Computed values

We ran HSE06 on Ba2LaTaO6 (space group R-3) (-1% biaxial strain in the (11-20) plane) (remark: doubtful: the cells may differ in a second way, such as a distortion that only some of them made, so their differences needn't come from the stated change) and found that its shortest Ba nearest-neighbour distance is 2.691 angstrom, its longest Ba bond length in the first coordination shell is 2.762 angstrom and its relative change in the (11-20) interplanar spacing is 0.912 %. We ran HSE06 on Ruddlesden-Popper Ba2ZrO4 (remark: doubtful: two programs disagree under PBEsol) and found that its shortest Ba nearest-neighbour distance is 2.622 angstrom.